## CaBi2O(PO4)2 (No. 62)
r²SCAN results
effective mass of electrons along the crystallographic b axis: 0.92 mₑ
electron effective mass along [001]: 1.4 mₑ

## ScPt4 (No. 74)
r²SCAN results
free-carrier plasma energy without interband screening: 4.30 eV
unscreened plasma energy (minimum over polarisation directions): 3.01 eV
position of the lowest plasmon resonance: 11.29 eV
plasmonic figure of merit −ε′/ε″ at 633 nm: 0.22
solar energy absorption of an opaque layer: 36 %
luminous transmittance of a 10 nm thick film: 18 %